Calculated properties

| Compound | Space group | Functional | Result |
|---|---|---|---|
| orthorhombic NbAu₇ intermetallic | Pmmm | r2SCAN | E_f 0.0 eV atom⁻¹ |
| monoclinic La₄CoNi₂ intermetallic | C2/m | r2SCAN | average Bader volume of La 28.4 Å3; average Bader volume of Co 21.4 Å3; average Bader volume of Ni 23.5 Å3 |
| monoclinic sodium yttrium tin sulfide (Na₂Y₂SnS₆) | C2/m | r2SCAN shifted to the HSE06 gap | calculated excess of the optical onset over the energy gap 0.34 eV; photon energy hν at the 10 per micron onset of direct absorption 2.87 eV; direct absorption coefficient at 589 nm 0.00 per μm; maximum theoretical PV efficiency for a 0.5-micrometer-thick absorber (direct absorption only) 7.9 % |
| BaPd2GeSb | P4/nmm | r2SCAN | DOS(E_F) (with SOC) 0.53 per eV per atom |